{"formula": "tetragonal Mg2WH8", "sg": "I-42m", "xc": "r²SCANh", "net moment per formula unit [μB]": 0.00}
{"formula": "MgMoF8", "sg": "P4/mcc", "xc": "r²SCAN+rVV10", "net moment per formula unit [μB]": 0.00}
{"formula": "hexagonal BaFe4O7", "sg": "P63/m", "xc": "HSE12", "remark": "not the ground state", "net moment per formula unit [μB]": 20.00}
{"formula": "trigonal Zr3FeAl5", "sg": "P-3m1", "xc": "r2SCAN", "net moment per formula unit [μB]": 0.00}
{"formula": "cubic CaTaN2", "sg": "Fd-3m", "xc": "r2SCAN", "net moment per formula unit [μB]": 0.00}
{"formula": "rhombohedral LiCrSe2", "sg": "R-3m", "xc": "r2SCAN", "net moment per formula unit [μB]": 0.00}
{"formula": "orthorhombic Mg6ZrSn", "sg": "Amm2", "xc": "r2SCAN", "net moment per formula unit [μB]": 0.00}
{"formula": "monoclinic BaZn(PO4)F", "sg": "P21/c", "xc": "r2SCAN", "net moment per formula unit [μB]": 0.00}
{"formula": "hexagonal SmMgCu", "sg": "P-62m", "xc": "r2SCAN", "remark": "4f moments left out", "net moment per formula unit [μB]": 0.00}
{"formula": "cubic La2MnPoO6", "sg": "Fm-3m", "xc": "PBE+U", "net moment per formula unit [μB]": 4.90}
{"formula": "hexagonal CaOs3B2", "sg": "P6/mmm", "xc": "r2SCAN", "net moment per formula unit [μB]": 0.00}
{"formula": "tetragonal Nd2Ni4GeP3", "sg": "P4mm", "xc": "r2SCAN", "remark": "4f moments left out", "net moment per formula unit [μB]": 0.00}
{"formula": "tetragonal CuAl3As2Te2", "sg": "P-4m2", "xc": "HSE06", "net moment per formula unit [μB]": 0.00}
{"formula": "monoclinic MnVSi2", "sg": "P21", "xc": "PBE", "remark": "another spin order may be lower", "net moment per formula unit [μB]": 0.90}
{"formula": "rhombohedral MgScAlO4", "sg": "R3m", "xc": "HSE06", "net moment per formula unit [μB]": 0.00}
{"formula": "triclinic Cs2KAlF6", "sg": "P-1", "xc": "r2SCAN", "net moment per formula unit [μB]": 0.00}
{"formula": "hexagonal Sc3Ru3PS2", "sg": "P-62m", "xc": "PBE", "net moment per formula unit [μB]": 0.00}
{"formula": "tetragonal CsCuCdTe2", "sg": "I-4m2", "xc": "r2SCAN", "net moment per formula unit [μB]": 0.00}
{"formula": "rhombohedral ZnAlPS", "sg": "R3m", "xc": "r2SCAN", "net moment per formula unit [μB]": 0.00}
{"formula": "gamma′-TiCo3", "xc": "rSCAN", "remark": "doubtful", "net moment per formula unit [μB]": 2.8}
{"formula": "SrLa2CoO5", "sg": "I4/mcm", "xc": "PBE+U", "net moment per formula unit [μB]": 0.00}
{"formula": "orthorhombic GdOI", "sg": "Pmmn", "xc": "r²SCAN+rVV10", "net moment per formula unit [μB]": 0.00}
{"formula": "monoclinic CsBeBN2", "sg": "Cm", "xc": "r²SCAN+rVV10", "net moment per formula unit [μB]": 0.00}
{"formula": "orthorhombic Ba2MgO3", "sg": "Fddd", "xc": "r2SCAN", "net moment per formula unit [μB]": 0.00}